- Sn(TeO3)2 (space group P-3), neutral O vacancy, O-rich: r²SCAN defect formation energy 2.60 eV
- ThAsN (space group P4/nmm): r2SCAN+rVV10 net moment 0.00 μB/atom